DFT results

Within the Bethe-Salpeter equation (on r2SCAN's bands), SrAs2O6 in P-31m is found to have a singlet–triplet energy gap ΔE_ST of 253.7 meV, a BSE binding energy of the lowest singlet exciton of 0.941 eV, an energy offset ΔE of the lowest optically bright exciton from the lowest singlet state of 166 meV and an E(first non-dark singlet) − E(S_1) of 166 meV.